First-principles data

| crystal | symmetry | functional | result |
|---|---|---|---|
| PbPt$_{7}$ | Fm$\bar{3}$m | SCAN | unit cell volume 502.7 Å³; number of atoms in the cell 32 |
| Rh$_{2}$RuNi | Pmmm | r2SCAN meta-GGA | conventional cell volume (Z = 1) 51.76 Å³ |